formula & symmetry & case & method & remark & result & experimental value \\
\hline
Sc$_{6}$Bi$_{3}$As$_{2}$Te & C2/m, no. 12 & - & r2SCAN & - & ε$_{1}$ at 633 nm 9.8; imaginary part of the dielectric function at 633 nm 12 & - \\
Ag$_{2}$Cu$_{3}$ & R$\bar{3}$m, no. 166 & fixed Rh$_{2}$Cu$_{3}$ cell & PET-OMat-S (machine-learned potential) & - & shear modulus (VRH average) 50.78 GPa; Hill-averaged Young's modulus 140.3 GPa; second-order elastic constant C$_{11}$ 296.9 GPa; second-order elastic constant C$_{12}$ 169.9 GPa; second-order elastic constant C$_{13}$ 137.5 GPa; second-order elastic constant C$_{33}$ 294.9 GPa & - \\
TiPdGe & P$\bar{6}$2m, no. 189 & - & r2SCAN-L & doubtful: the average over energy may be far from the value at the Fermi level itself, and can even change the other way & density of states within about 0.4 eV of the Fermi energy 0.631 states/eV per atom & - \\
LaCuOSe & P4/nmm, no. 129 & - & r2SCAN & - & modulus of rigidity 33.4 GPa; Young's modulus E 88.2 GPa; Poisson ratio (ν) 0.32; calculated density 6.81 g/cm³; B 80.5 GPa; universal elastic anisotropy index 0.95 & - \\
EuSi$_{6}$ (100) & Cmcm, no. 63 & top layer EuSi$_{6}$, then EuSi$_{6}$ & r2SCAN & - & workfunction 4.08 eV & - \\
RbGaCr$_{2}$O$_{8}$ & C2/m, no. 12 & - & r2SCAN & - & Raman shift of the strongest line 967 cm-1; % of total integrated Raman intensity in the dominant peak 34; Raman efficiency dS/dΩ of the most intense line 360 ×10⁻⁹ per cm per sr; Raman scattering efficiency dS/dΩ summed over all modes 1100 ×10⁻⁹ per cm per sr; directionally averaged high-frequency permittivity 3.23 & - \\
Ti$_{8}$C$_{4}$ON$_{3}$ & R$\bar{3}$m, no. 166 & - & r2SCAN & - & main component V$_{zz}$ of the EFG tensor at O -0.44 ×10²¹ V/m²; O quadrupolar asymmetry parameter η$_{Q}$ 0.00; O NQCC (absolute value) 0.270 MHz; highest ν$_{NQR}$(O) 0.081 MHz; main component V$_{zz}$ of the EFG tensor at N -0.30 ×10²¹ V/m²; N quadrupolar asymmetry parameter η$_{Q}$ 0.54 & - \\
RbAuBr$_{3}$ & C2/m, no. 12 & - & r2SCAN+rVV10 & - & C11 29.0 GPa; C12 9.7 GPa; C13 17.1 GPa; C22 35.1 GPa; C23 16.3 GPa; C33 18.2 GPa & - \\
K$_{2}$Ir(NH$_{3}$)Cl$_{5}$ & Pnma, no. 62 & - & r2SCAN shifted to the HSE06 gap & - & refractive index n$_{a}$ at 589 nm 1.76; refractive index n$_{b}$ at 589 nm 1.79; refractive index for 589 nm light polarised parallel to the c-axis 1.77 & - \\
Sr$_{2}$La$_{2}$O$_{5}$ & Cmce, no. 64 & - & r2SCAN+rVV10 & - & volume per atom 15.8 Å^3/atom & - \\
W$_{2}$B(001)/SrPd$_{2}$(100) & - & - & r2SCAN+rVV10 & - & interface separation energy 3.44 J/m^2; shortest nearest-neighbor distance across the interface 2.58 Å; work function difference (film minus the substrate) 1.31 eV & - \\
PrNiGe$_{2}$ & Cmcm, no. 63 & - & r2SCAN & - & Pr 5d projected DOS at the Fermi level (states/eV per Pr atom) 0.51; Ni 3d projected DOS at the Fermi level (states/eV per Ni atom) 0.53; Ge 4s projected DOS at the Fermi level (states/eV per Ge atom) 0.049; Ge 4p projected DOS at the Fermi level (states/eV per Ge atom) 0.24 & - \\
orthorhombic RbK2Tl2Cl5 & Immm & - & r2SCAN+rVV10 & - & effective mass of electrons 1.10 m₀ & - \\
TlMo2O2Cl7 & P-1 & - & r2SCAN+U+rVV10 shifted to the HSE06 gap & - & long-wavelength limit of the optical refractive index n$_{∞}$ 2.09; electronic dielectric constant 4.38; refractive index at 589 nm 2.19; long-wavelength Δn 0.025; double refraction for 589 nm light 0.034; direct absorption onset at α = 1 μm⁻¹ 2.90 eV & - \\
V$_{2}$AlC MAX phase & - & uniaxial [1$\bar{1}$00] strain of +3% & PBEsol & - & minimum optical phonon frequency ω$_{min}$ at the Γ point (imaginary modes negative) 109.7 cm-1 & - \\
Mg$_{3}$Ru$_{2}$In$_{5}$ & P2$_{1}$, no. 4 & - & r2SCAN & - & volume per atom 23.8 Å^3/atom & - \\
Co3O2F4 & P-1 & - & r2SCAN+U & - & net spin moment 0.33 μ_B/atom & - \\
Rb$_{2}$AgYF$_{6}$ & P2$_{1}$/c, no. 14 & - & r2SCAN & - & density-of-states mass of conduction electrons 0.58 m₀; CB effective density of states at 300 K 1.1e+19 cm^-3; energy distance from the lowest conduction band to the next 1.04 eV; hole effective mass m$_{p}$* 6.0 m₀; hole density-of-states effective mass 16 m₀; N$_{v}$ at 300 K 1.6e+21 cm^-3 & - \\
Sr$_{3}$ZnSi$_{2}$ & P2$_{1}$/c, no. 14 & - & HSE06 & - & computed band gap 1.03 eV & - \\
W$_{4}$CuAgAl$_{6}$ & C2/m, no. 12 & - & r2SCAN+rVV10 & - & volume per atom 14.8 Å^3/atom & - \\
(NH$_{4}$)$_{2}$(N$_{2}$H$_{6}$)(SO$_{4}$)$_{2}$ & P$\bar{1}$, no. 2 & - & r2SCAN+rVV10 & - & formation energy -0.89 eV per atom & - \\
InGa$_{5}$Al$_{2}$N$_{8}$ & P$\bar{4}$m2, no. 115 & silicon substituting for nitrogen (next to 1 Al and 3 Ga), 1 of 16 replaced & LDA & doubtful: it includes the strain energy of another functional's geometry & energy of substitution 5.86 eV & - \\
HfTiPd$_{4}$Al$_{2}$ & P$\bar{6}$m2, no. 187 & - & r2SCAN & - & ρ$_{ab}$ (phonon-limited, 300 K) 25.46 uOhm cm; e-ph resistivity at 300 K (I ∥ c) 51.88 uOhm cm; λ 0.470; electron mean free path at 300 K 4.635 nm & - \\
a-Ge$_{21}$Se$_{79}$ (at.%) & - & - & r2SCAN & a learned potential made the glass & zero-frequency dielectric constant 7.21 & - \\
gamma-SrRh$_{2}$As$_{2}$ & - & neutral rhodium-site vacancy, under rhodium-rich conditions & r2SCAN & - & defect formation energy (no ionic relaxation) 1.40 eV; change in total magnetization 0.0 μB & - \\
scheelite-type NaIO$_{4}$ & I4$_{1}$/a, no. 88 & - & r2SCAN & - & static ε$_{r}$ 8.1 & static permittivity 6.3 (scheelite structure, polycrystal, 298 K) \\
Ga$_{4}$Cr$_{2}$O$_{9}$ & P$\bar{3}$c1, no. 165 & 600 K & r2SCAN+U & - & cubic-to-harmonic force ratio in percent at classical thermal displacements 19; percentage contribution of four-phonon processes to the scattering of heat-carrying phonons 9; percentage contribution of tunneling to thermal conductivity 13 & - \\
SnNb$_{2}$F$_{12}$ & P$\bar{3}$, no. 147 & non-spin-polarized & r2SCAN+rVV10 & - & volume per atom 14.6 Å^3/atom & - \\
TmMoO$_{4}$F & P2$_{1}$/c, no. 14 & - & r2SCAN & - & main component V$_{zz}$ of the EFG tensor at Mo 5.80 ×10²¹ V/m²; Mo quadrupolar asymmetry parameter η$_{Q}$ 0.76; Mo NQCC (absolute value) 3.09 MHz; highest ν$_{NQR}$(Mo) 0.849 MHz; main component V$_{zz}$ of the EFG tensor at F -2.96 ×10²¹ V/m²; F quadrupolar asymmetry parameter η$_{Q}$ 0.70 & - \\
TiNiRuPt & Pmmm, no. 47 & - & r2SCAN & - & imaginary part of the dielectric constant due to interband transitions at 3 eV 29; imaginary part of the dielectric constant due to interband transitions at 5 eV 6.8 & - \\
CsMoF$_{7}$ & Pa$\bar{3}$, no. 205 & - & r2SCAN with spin–orbit coupling & - & spin splitting of the valence band 0.00 meV; valence-band spin-splitting coefficient α 0.00 eV Å; spin-splitting energy ΔE (CB) 0.00 meV; conduction-band spin-splitting coefficient α 0.00 eV Å & - \\
CaCo$_{2}$SiC & Cmcm, no. 63 & - & r2SCAN & - & C11 231 GPa; C12 88.0 GPa; C13 104 GPa; C22 316 GPa; C23 74.1 GPa; C33 275 GPa & - \\